When RuAg3Cl6 (P-1, #2) is calculated with r2SCAN+rVV10 (remark: the magnetic order is undecided), the largest atomic magnetic moment is 0.72 μ_B, the μ0M is 0.00 T and the energetic preference for ferromagnetism over the lowest-lying alternative ordering is 0.0 meV per magnetic atom.
When RuMn3 (P4/mmm, #123) is calculated with r2SCAN, the largest atomic magnetic moment is 3.69 μ_B, the μ0M is 0.86 T and the spin polarization ratio at the Fermi energy (absolute value) is 39 %.
We ran r2SCAN+U on Fe2SrSiO5 (Cc, #9) (remark: the magnetic order is undecided) and found that its largest atomic magnetic moment is 3.53 μ_B, its μ0M is 0.00 T and its energetic preference for ferromagnetism over the lowest-lying alternative ordering is -34 meV per magnetic atom.
We ran r2SCAN on Cr3RhN (Pm-3m) and found that its largest atomic magnetic moment is 2.32 μ_B, its μ0M is 0.00 T, its spin polarization ratio at the Fermi energy (absolute value) is 0.00 % and its energetic preference for ferromagnetism over the lowest-lying alternative ordering is -325 meV per magnetic atom.